First-principles data

orthorhombic GeSSe3Zr (space group Cmc21, No. 36), n-type carriers by r²SCAN + SOC (remark: The undoped crystal's own electrons and holes change the coefficient by 10 μV/K or more up to 10¹⁸ per cm³ at 900 K, and the second set's often at heavier doping and lower temperature too. Those values hang on the gap, and on giving electrons and holes the same relaxation time. r2SCAN usually makes a gap too narrow. HSE06 gives these bands a gap of 1.24 eV) -> thermoelectric power (TEP) at 600 K with doping of 1e+18 per cubic centimetre -641 μV K⁻¹, thermoelectric power (TEP) at 600 K with doping of 1e+19 per cubic centimetre -444 μV K⁻¹, thermoelectric power (TEP) at 600 K with doping of 1e+20 per cubic centimetre -252 μV K⁻¹, thermoelectric power (TEP) at 600 K with doping of 1e+21 per cubic centimetre -82 μV K⁻¹